Computed values

With r2SCAN with HSE06 band edges, we obtain for a vacancy on the Mg sublattice (VMg) in trigonal BaSr2MgSi2O8 in P-3m1 (in the growth that favours it most) a formation energy ΔE_f with the Fermi level at the center of the bandgap of -0.33 eV.